Task: estimate the r²SCAN+U result for HfVO4 (P2/c).
Answer: mean electron mass 5.60 electron masses

Q: What does r²SCAN give for the (110) surface of La5Cu5O13 (P4/m) (ending in half a plane of LaCuO over O)?
A: The outer atoms move out from slab middle (La) is -0.51 Å, the outer atoms move out from slab middle (Cu) is 0.20 Å and the outer atoms move out from slab middle (O) is 0.78 Å.